| crystal | space group | case | functional | remark | result |
|---|---|---|---|---|---|
| orthorhombic LaSnBi | No. 63 | - | r²SCAN+rVV10 | - | density of states at the Fermi level 0.34 per eV per atom |
| BaIn2Se4 | Fddd | In on Se's site, site 32h at 0.02 0.09 0.75 | hybrid DFT (HSE06) | - | (2+/3+) defect level above the top of the valence band 0.79 eV; (2+/3+) defect level below the bottom of the conduction band 1.88 eV; (+/2+) defect level above the top of the valence band 0.83 eV; (+/2+) defect level below the bottom of the conduction band 1.84 eV |
| MgHg3RhNi | C2/m | at 12 GPa | hybrid DFT (HSE06) | without LO-TO splitting | highest phonon wavenumber at q = 0 (without LO–TO splitting) 368 cm^-1 |
| monoclinic NaGaH₃BP₂O₁₀ | No. 15 | - | DFT (r2SCAN) | - | energy above the convex hull 0.0 meV atom⁻¹; atomization energy per atom 5.00 eV per atom; density ρ 3.19 g/cm3 |
| Sr₅Si₃ contact on InGaP₂(001) | - | - | DFT (r2SCAN) | - | interfacial energy -0.96 J m-2 |
| monoclinic CrFe₅Ni₆ | No. 12 | - | r²SCAN with spin–orbit coupling | - | magnetocrystalline anisotropy K 0.15 MJ/m³; MCA energy 0.011 meV per magnetic atom; anisotropy field B_a 0.30 T; hardness parameter κ 0.34; upper bound on (BH)_max 235 kJ/m³; net spin magnetization 1.28 T |
| hexagonal K₂TiF₆ | No. 186 | - | DFT (r2SCAN) | - | Fröhlich coupling constant α for holes 17.0; averaged LO-phonon energy E_LO 40 meV |
| MgO | - | boron–titanium defect pair (B_Mg–Ti_Mg) | hybrid DFT (HSE06) | B_Mg–Ti_Mg can rearrange into a lower defect; shallow levels aren't counted | highest charge state in which the defect is stable 3 e |
| trigonal Al₆P₂As₃Sb | No. 156 | - | hybrid DFT (HSE06) | - | computed E_g^dir 1.206 eV; orientationally averaged effective hole mass (harmonic average) 0.289 m₀ |
| tetragonal TaNiGe₂ | No. 123 | - | DFT (PBEsol) | - | ρ_0λ within the basal plane 6.374 10⁻¹⁶ Ω m²; out-of-plane (c-axis) ρλ product 17.90 10⁻¹⁶ Ω m² |
| orthorhombic SbCl₃ | No. 40 | - | rev-vdW-DF2 | - | computed band-gap energy 2.90 eV |
| rhombohedral ZnPbF₆ | No. 148 | (101̄0) facet, slab thickness = 7.6 Å | hybrid DFT (HSE06) | - | surface electron affinity (EA) 7.61 eV |
| tetragonal Mg₃₀ZnAlO₃₂ | No. 123 | - | DFT (r2SCAN) | - | 3d-projected local density of states at the Fermi level per eV per zinc atom 0.005; 3p-projected local density of states at the Fermi level per eV per aluminum atom 0.045; 2p-projected local density of states at the Fermi level per eV per oxygen atom 0.030 |
| tetragonal MgF₂(100) with a rhombohedral LiNbO₃(112̄0) overlayer | - | - | r²SCAN+rVV10 | - | work of interfacial separation 2.03 J m-2; shortest distance across the interface 1.84 angstrom; interface dipole potential -0.46 eV |
| rhombohedral Hf₂CBi₂ | No. 166 | - | r²SCAN+rVV10 | - | interband contribution to ε_2 at 3 eV 10; interband contribution to ε_2 at 5 eV 6.3 |
| CuNi2(PO4)2 | P21/c | (011) surface, ending in Ni over half a plane of O and O, from the bulk band edges | hybrid DFT (HSE06) | - | surface electron affinity (EA) 3.60 eV |
| monoclinic TiNb₆Rh₂ | No. 12 | - | DFT (r2SCAN) | - | bulk resistivity times mean free path along the axis where the product is largest 16.0 ×10⁻¹⁶ Ω m² |
| triclinic NaAgCl₆ | No. 2 | neutral chlorine vacancy defect (Vac_Cl) (3-fold site), 32-atom supercell, referenced to the pure elements | DFT-LDA | doubtful: it includes the strain energy of another functional's geometry | ΔE_f 1.45 eV |
| triclinic Mg₇FeSi₄O₁₆ | No. 2 | temperature: 300 K | r²SCAN+U | - | κ_ph 8.1 W/m·K; isotopically pure κ_ph 8.2 W/m·K; lattice thermal conductivity at a grain size of 100 nm 5.7 W/m·K; thermal diffusivity of the lattice 3.0 mm²/s; ρc_v 2.70 MJ/(m³ K); heat-capacity-weighted relative anharmonic linewidth (% of phonon frequency) 1.4 |
| monoclinic CaCr(PO₄)₂ | No. 12 | - | r²SCAN+U | the magnetic order is undecided | magnetic moment per atom 0.17 μ_B/atom |
| rhombohedral CuNi₂SbO₆ | No. 146 | - | r²SCAN+U | - | B/G 2.12; longitudinal sound velocity v_L 6.95 km/s; transverse acoustic velocity 3.74 km/s; mean sound velocity v_m 4.18 km/s; Debye temperature θ_D 572 K; κ_min 1.7 W/m·K |
| hexagonal YSi₂ | - | temperature: 300 K | DFT (r2SCAN) | - | force from third-order IFCs as % of that from second-order IFCs at classical thermal displacements 24; Γ_4ph as a percentage of Γ_total for heat-carrying phonons 4; off-diagonal contribution to lattice thermal conductivity in percent 5 |
| Sr3ScRhO6 | R-3c | at 300 K | DFT (r2SCAN) | - | lattice thermal conductivity (κ_l) along [100] 5.3 W/m·K; κ_lat (b axis) 5.3 W/m·K; lattice thermal conductivity κ_l in the c direction 10 W/m·K |
| orthorhombic Ba₂Au₂Sn | No. 71 | - | mBEEF | - | electronic DOS in a window of about ±0.2 eV centered on the Fermi energy 0.287 states/eV per atom |
| tetragonal CoNiAl₂ | No. 123 | - | DFT (r2SCAN) | - | EFG asymmetry parameter η at the Al site 0.84; magnitude of the Al quadrupole coupling constant 1.33 MHz; position of the highest-frequency peak in the aluminum NQR spectrum 0.362 MHz |
| triclinic NaSr₂InI₅Br | No. 1 | - | DFT (PBEsol) | - | formation energy -1.56 eV per atom |
| tetragonal SrPdGa₆ | No. 123 | - | DFT (r2SCAN) | - | K_0 72 GPa |
| C6H4CaN2O5 | P21/c | - | r²SCAN+rVV10 | - | occupation n_1s per H atom 0.5; H 1s-band center vs. VBM (occupied states) -6.16 eV |
| tetragonal K₃OBr | No. 127 | (100) facet, slab thickness = 10.9 Å | SCAN+rVV10 | - | surface electron affinity (EA) 0.79 eV |
| rhombohedral HgIn₂Te | No. 166 | - | r²SCAN+rVV10 | - | magnetic moment per atom 0.00 μ_B/atom |
| monoclinic In₂GaSn₂ | No. 12 | - | DFT (r2SCAN) | - | reflectivity for light of wavelength 450 nm 89 %; reflectivity for light of wavelength 550 nm 88 %; reflectivity for light of wavelength 633 nm 89 %; reflectivity for light of wavelength 650 nm 89 % |
| monoclinic ordered SrPt₃Sn₀.₅Si₀.₅ | No. 12 | - | DFT (r2SCAN) | - | principal EFG component V_zz at the Si site -3.69 ×10²¹ V/m² |